Simulation summary

When KTlWS4 (P21/m, #11) is calculated with r2SCAN+rVV10, the electron density of states mass is 1.7 m_e, the effective density of conduction states at 300 K is 5.4e+19 per cm³, the distance to the next conduction band is 0.17 eV, the hole mass is 1.3 m_e, the hole density of states mass is 2.4 m_e and the effective density of valence states at 300 K is 9.1e+19 per cm³.